r²SCAN+rVV10 predicts that C₃H₅N₃O₄S [P1̄, #2] has a hole effective mass along a direction 7° from [11̄0] of 3.5 m_e, a hole effective mass along a direction 15° from [110] of 7.1 m_e and an effective hole mass along a direction tilted 4° from the normal to the a–b plane of 31 m_e.
r²SCAN+rVV10 gives K₄Tb₃HoS₈ [R3̄m, #166] a formation energy relative to the convex hull of 0.0 meV/atom and a crystal density of 4.29 g/cc.
hybrid DFT (HSE06) predicts that Fe(HF₂)F₂ [C2/c, #15] has a calculated smallest direct gap of 5.21 eV.
HSE06 with spin–orbit coupling predicts that electrons in SrP2 [P21/c] has a Seebeck coefficient at 600 K and a carrier concentration of 1e+18 cm⁻³ of -529 μV K⁻¹, a Seebeck coefficient at 600 K and a carrier concentration of 1e+19 cm⁻³ of -334 μV K⁻¹, a Seebeck coefficient at 600 K and a carrier concentration of 1e+20 cm⁻³ of -164 μV K⁻¹ and a Seebeck coefficient at 600 K and a carrier concentration of 1e+21 cm⁻³ of -83 μV K⁻¹.
hybrid DFT (HSE06) predicts that Pb₃SI₃Br [P2₁/m, #11] has a high-frequency dielectric constant of 6.41, a real part of the refractive index of 2.53, a birefringence Δn of 0.165, a sub-gap reflectivity R of 0.188 and an αe of 42.8 Å³ per formula unit.
SevenNet-l3i5 (machine-learned potential) predicts that CsUZrTe₅ [Pmma, #51] (+1.5% shear deformation between [001] and [010]) has an E_strained − E_unstrained of 0.104 meV/atom and a tangential stress of 0.061 GPa.
r²SCAN+rVV10 gives Y₄SnGeTe₂ [I4̄m2, #119] an interband contribution to ε2 at 0.5 eV of 15, an interband contribution to ε2 at 0.75 eV of 15, an interband contribution to ε2 at 1 eV of 16, an interband contribution to ε2 at 1.25 eV of 16, an interband contribution to ε2 at 1.5 eV of 14 and an interband contribution to ε2 at 2 eV of 11.
DFT (r2SCAN) gives a neutral Mg monovacancy (V_Mg) in Mg₃ZnS₄ [P4̄3m, #215] (under magnesium-rich conditions) a Δμ_tot of 0.0 μB.